DFT results

Within r²SCAN, tetragonal Be2 Co4 Nb1 Si2 (P4/mmm) is found to have a density of 6.90 g/cm³, an energy above competing phases of 189 meV/atom, a cohesive energy of 5.02 eV/atom and a states at Fermi level of 0.47 per eV per atom.
rhombohedral As4 Li3 Sc3 (R$\bar{3}$m) was studied in r²SCAN, where its volume equals 17.7 Å³/atom.